DFT results

compound & symmetry & case & functional & result \\
\hline
In0.4375Ga0.5625As/AlAs0.625Sb0.375 on InP(001) & - & - & HSE06+SOC & conduction band discontinuity ΔE$_{c}$ (positive if higher in AlAs$_{0.625}$Sb$_{0.375}$) 0.776 eV; valence band discontinuity ΔE$_{v}$ (positive if higher in In$_{0.4375}$Ga$_{0.5625}$As) 0.119 eV; calculated band gap E$_{g}$ of In$_{0.4375}$Ga$_{0.5625}$As 0.627 eV; calculated band gap E$_{g}$ of AlAs$_{0.625}$Sb$_{0.375}$ 1.523 eV \\
interface of Al$_{0.9375}$Ga$_{0.0625}$As$_{0.4375}$Sb$_{0.5625}$ with In$_{0.6875}$Al$_{0.1875}$Ga$_{0.125}$As (substrate: InP(001)) & - & - & HSE06+SOC & conduction band discontinuity ΔE$_{c}$ (positive if higher in In$_{0.6875}$Al$_{0.1875}$Ga$_{0.125}$As) -0.825 eV; valence band discontinuity ΔE$_{v}$ (positive if higher in Al$_{0.9375}$Ga$_{0.0625}$As$_{0.4375}$Sb$_{0.5625}$) 0.137 eV; calculated band gap E$_{g}$ of Al$_{0.9375}$Ga$_{0.0625}$As$_{0.4375}$Sb$_{0.5625}$ 1.483 eV; calculated band gap E$_{g}$ of In$_{0.6875}$Al$_{0.1875}$Ga$_{0.125}$As 0.794 eV \\
Al1 N1 O1 Zn1 & Pmc2$_{1}$ & - & r²SCAN & electron m* (∥ c) 0.25 m0; electron mass parallel to the b-axis 0.28 m0; effective electron mass in the a direction 0.33 m0 \\
B6 V5 & Cmmm & - & r²SCAN & electrical resistivity of a square nanowire 8 nm wide at room temperature (r2SCAN, with any SOC correction) 21.4 μΩ cm; Drude momentum relaxation time of electrons at room temperature in r2SCAN, with any spin-orbit coupling correction included 22.0 fs; phonon-limited resistivity at 77 K from the Ziman formula (r2SCAN, including any spin-orbit correction) 0.45 μΩ cm; plasma frequency (r2SCAN, with any SOC correction) 4.20 eV; relative increase in electron-phonon resistivity with temperature at room temperature in r²SCAN (spin-orbit correction included, if any) 0.493 % per K; r2SCAN electrical resistivity anisotropy ratio (max/min, including any SOC correction) 1.47 \\
F6 Li1 Na1 Rb1 Tl1 & P2$_{1}$ & - & HSE06 & calculated band-gap energy 5.5 eV \\
Cd1 Mg1 O3 Zn1 & P3m1 & -1% biaxial strain in the (0001) plane & PBEsol+U & volume per atom 13 A^3/atom \\
CsK2OI & P4/mmm & - & r2SCAN+rVV10 shifted to the HSE06 gap & calculated E$_{onset}$ − E$_{g}$ 0.55 eV; optical absorption edge at 10 μm⁻¹ (direct transitions only) 4.57 eV; α$_{dir}$(589 nm) 0.75 per μm; theoretical maximum power conversion efficiency of a 0.5 μm thick solar cell from direct absorption 18.8 % \\
Cs3NaHg2H8 & P-3m1 & - & r2SCAN+SOC & spin-splitting energy ΔE (VB) 0.00 meV; valence-band spin-splitting coefficient α 0.00 eV Å; conduction-electron spin splitting 0.00 meV; conduction-band spin-splitting coefficient α 0.00 eV Å \\